Calculated properties

Crystal & Space group & Theory & Result \\
\hline
Ca$_4$SnO$_5$ & P2/m, monoclinic & r²SCAN & cell volume V (80 atoms) 1173 Å³; volume per atom 14.66 Å³ \\
Nb$_2$TaCN$_2$ & Amm2, orthorhombic & MACE-MPA-0 (machine-learned potential) & unit cell volume 134.0 Å³; number of formula units Z 2 \\
Rb2MgPo2 & Ibam & optB88-vdW & conventional cell volume (20 atoms) 866.7 Å³ \\
Ga$_2$Al$_3$P$_2$As$_3$ & Imm2, orthorhombic & GFN1-xTB (tight binding) & unit cell volume 443.1 Å³; number of formula units Z 2 \\
SnSiO4 & Pmmm & rigid-ion Morse (force field) & volume of the unit cell 122.0 Å³; number of atoms in the cell 12 \\
TaCoRu & Imma & PET-OMat-S (machine-learned potential) & conventional cell volume (12 atoms) 169.5 Å³; volume per atom 14.12 Å³ \\
Ta$_2$NiB$_6$ & P6mm, hexagonal & r²SCAN & volume of the unit cell (Z = 1) 80.01 Å³; volume per atom 8.890 Å³ \\
bct elemental tin & I4/mmm, tetragonal & PBE & volume of the unit cell 55.42 Å³; number of atoms in the cell 2 \\
InGaV2O8 & C2/m & PBEsol & volume of the conventional unit cell (24 atoms) 300.5 Å³; volume per atom 12.52 Å³ \\
Nb$_3$SbS$_6$ & Cm, monoclinic & r2SCAN+rVV10 & unit cell volume (120 atoms) 2680 Å³ \\
Fe$_3$Co$_2$Ni$_7$ & P$\bar{4}$m2, tetragonal & r²SCAN & unit cell volume (Z = 1) 130.2 Å³ \\
ZnCdHgSe$_2$Te & Cm, monoclinic & MACE-MPA-0 (machine-learned potential) & unit cell volume 722.6 Å³; number of atoms in the cell 24 \\